Calculated properties

Q: What does DFT (r2SCAN) give for Ba4Y2Cu5FeO14 (010) in Cmmm (2 Cu termination above 4 O)?
A: The E_vac − EF is 5.72 eV.

Q: What does DFT (r2SCAN) give for TbPtGe2 (001) in Immm?
A: The E_vac − EF is 2.76 eV.

Task: estimate the DFT (PBEsol) result for a (110) film of ThAu2In (about 12 Å thick, with Hg for the outermost Au).
Answer: E_vac − EF 4.03 eV

Task: estimate the r2SCAN+rVV10 result for Sn3Se4 (01-111) in R-3m (Se termination above Sn).
Answer: E_vac − EF 4.76 eV

Task: estimate the DFT (PBEsol) result for Ti3Al7 (001) in C2/m.
Answer: E_vac − EF 4.55 eV

Q: What does hybrid DFT (HSE06) give for the (0001) surface of Mg2PtSn in P63/mmc (16.9 Å film)?
A: The E_vac − EF is 2.63 eV.

Task: estimate the DFT (r2SCAN) result for the (011) surface of Zr6S in F222.
Answer: E_vac − EF 3.61 eV

Q: What does DFT (r2SCAN) give for NiAuSn4 (101) in P4/mmm (11.2 Å film)?
A: The E_vac − EF is 4.27 eV.

Q: What does DFT (r2SCAN) give for ReAl12 (211) in Im-3 (Al termination above Al, Al and Al)?
A: The E_vac − EF is 4.26 eV.

Q: What does DFT (r2SCAN) give for the (40-1) surface of BaLaTe4 in C2/m?
A: The E_vac − EF is 4.21 eV.

Task: estimate the DFT (r2SCAN) result for the (10-12) surface of Y2Re3Ru in P63/mmc.
Answer: E_vac − EF 3.38 eV

Task: estimate the DFT (r2SCAN) result for WTc3 (20-21) in P63/mmc.
Answer: E_vac − EF 4.78 eV

Task: estimate the DFT (r2SCAN) result for TaIrSi (112) in Pnma.
Answer: E_vac − EF 4.71 eV

Task: estimate the DFT (r2SCAN) result for Hf2SnC MAX phase (10-10).
Answer: E_vac − EF 3.75 eV

Q: What does DFT (r2SCAN) give for Mn2CoAl3 (001) in P4/mmm (Mn termination above Al and Mn)?
A: The E_vac − EF is 3.73 eV.

Q: What does DFT (r2SCAN) give for ZrTi2 (10-12) in P6/mmm?
A: The E_vac − EF is 3.66 eV.

Task: estimate the DFT (r2SCAN) result for Ti5TaC5 (20-1) in C2/m (Ti termination above TaC3).
Answer: E_vac − EF 3.80 eV

Task: estimate the BEEF-vdW result for a thin film exposing the (110) face of PtAg (about 8 Å thick ({100} on the underlying cubic axes), with Au for the outermost Ag).
Answer: E_vac − EF 5.49 eV

Task: estimate the MS-B86bl result for MgZrSb2 (10-10) in P-3m1 (7.1 Å film).
Answer: E_vac − EF 4.50 eV

Task: estimate the SOGGA result for a thin film exposing the (001) face of ScZr2Fe (about 8 Å thick (on the ordered crystal's own axes)).
Answer: E_vac − EF 3.71 eV

Q: What does optB86b-vdW give for a two-dimensional (2D) nanosheet of TiTe5 in Cmcm (2 layers)?
A: The E_vac − EF is 4.57 eV.

Q: What does DFT (r2SCAN) give for La3MgSb5 (11-20) in P63/mcm?
A: The E_vac − EF is 3.78 eV.

Task: estimate the DFT (r2SCAN) result for ScCo2Sb (331) in Fm-3m.
Answer: E_vac − EF 3.52 eV

Task: estimate the DFT (r2SCAN) result for the (001) surface of GdNiSb2 in P4/nmm (ending in 2 Sb over Gd).
Answer: E_vac − EF 5.19 eV